Computed values

RhNbO4 in I41md was studied in a calculation of effective masses (r2SCAN on HSE06's structure, without spin-orbit coupling), where its DOS effective mass of electrons mde equals 4.03 m₀, its hole density-of-states effective mass equals 2.28 m₀, its mean hole effective mass mh* equals 1.49 m₀, its closest approach in energy of the next band to the lowest conduction band in the vicinity of the CBM equals 0.34 eV, its m*e along the lightest axis equals 1.35 m₀ and its electron effective mass in the heaviest direction equals 3.43 m₀.
Sr2VN3 in No. 15 was studied in r2SCAN+rVV10, without spin-orbit coupling, at 300 K, where its DOS effective mass of electrons mde equals 1.30 m₀ and its hole density-of-states effective mass equals 3.04 m₀.